Simulation summary

When AuTa (No. 123) is calculated with CHGNet 0.3.0 (machine-learned potential), the volume of the unit cell is 35.40 Å³ and the number of formula units Z is 1.
We ran DFT (r2SCAN) on PbCu2SiS4 (Ama2) and found that its unit cell volume is 644.8 Å³ and its number of formula units Z is 4.
We ran PET-OMAD-S (machine-learned potential) on KNaSe (No. 216) and found that its unit cell volume is 380.4 Å³, its number of atoms in the cell is 12 and its volume per atom is 31.70 Å³.
We ran optB86b-vdW on AgAuS₂ (No. 12) and found that its conventional cell volume is 162.2 Å³, its number of formula units Z is 2 and its volume per atom is 20.28 Å³.
When ScHf₃Zr₂ (No. 189) is calculated with rev-vdW-DF2, the conventional cell volume (6 atoms) is 136.3 Å³.
We ran r²SCAN+rVV10 on Sc₅Co₂Bi (No. 123) and found that its unit-cell volume is 314.6 Å³ and its number of formula units Z is 2.
We ran r²SCAN+U on AcVO4 (I41/amd) and found that its unit cell volume is 392.4 Å³ and its number of formula units Z is 4.
When CaAl3Au4 (P4/mmm) is calculated with DFT (PBEsol), the volume of the conventional unit cell is 140.1 Å³ and the number of atoms in the cell is 8.
When Ca2ScTaO6 (P21/m) is calculated with DFT (r2SCAN), the unit cell volume is 244.4 Å³ and the number of atoms in the cell is 20.
We ran DFT (PBEsol) on Ni₇Al₂Ge₂ (No. 187) and found that its unit-cell volume is 131.4 Å³ and its number of atoms in the cell is 11.
We ran AM05 on RhSn₂ (No. 140) and found that its unit-cell volume is 231.4 Å³, its number of formula units Z is 4 and its volume per atom is 19.28 Å³.
We ran DFT (PBE) on Hf₂Zr₆Co₃Ni (No. 21) and found that its conventional cell volume is 438.0 Å³ and its number of formula units Z is 2.
When Sr₄SbI₅ (No. 65) is calculated with r²SCAN+rVV10, the cell volume is 868.0 Å³, the number of atoms in the cell is 20 and the volume per atom is 43.40 Å³.
When NaAcS₂ (No. 141) is calculated with r²SCAN+rVV10, the cell volume V (Z = 4) is 435.8 Å³ and the volume per atom is 27.24 Å³.
When CuInSnSe₄ (No. 82) is calculated with DFT (r2SCAN), the volume of the unit cell is 378.8 Å³ and the number of formula units Z is 2.
When Ti5MoC3N3 (P3m1) is calculated with DFT (PBEsol), the unit-cell volume is 115.8 Å³ and the number of atoms in the cell is 12.
When Nb3Cr3N (Fd-3m) is calculated with DFT (PBEsol), the unit-cell volume is 1464 Å³ and the number of atoms in the cell is 112.
We ran hybrid DFT (HSE06) on BeZn₂SeS₂ (No. 156) and found that its unit cell volume (6 atoms) is 114.5 Å³ and its volume per atom is 19.08 Å³.
We ran MACE-MPA-0 (machine-learned potential) on KLiTaNbO6 (R3) and found that its volume of the unit cell (hexagonal axes) is 388.4 Å³, its number of formula units Z is 3 and its volume per atom is 12.95 Å³.
We ran optB86b-vdW on K₄Si₂₃ (No. 223) and found that its cell volume (Z = 2) is 1094 Å³.
When Ru3Pt2 (R-3m) is calculated with DFT (r2SCAN), the unit cell volume (hexagonal axes, 30 atoms) is 427.2 Å³ and the volume per atom is 14.24 Å³.
When RbTlPb2Cl6 (R3) is calculated with r²SCANh, the cell volume V (hexagonal axes) is 1020 Å³, the number of atoms in the cell is 30 and the volume per atom is 34.01 Å³.
We ran PET-OMAD-S (machine-learned potential) on BaAlSiH (No. 8) and found that its unit cell volume (8 atoms) is 162.9 Å³.
We ran DFT (PBEsol) on Sc3RhAu2 (P4/mmm) and found that its unit cell volume is 108.0 Å³, its number of atoms in the cell is 6 and its volume per atom is 17.99 Å³.